Simulation summary

* LaSb3O9 (Cmcm): HSE unit cell volume 684.8 Å³, number of formula units Z 4
* Nb5Te4 (I4/m): r²SCAN unit cell volume (18 atoms) 399.3 Å³
* NbTaZrSb (I4/mmm): r2SCAN+D3(BJ)-ATM unit cell volume 314.4 Å³, number of atoms in the cell 16
* SnNiPd2 (P4/mmm): BLYP unit cell volume (Z = 1) 66.05 Å³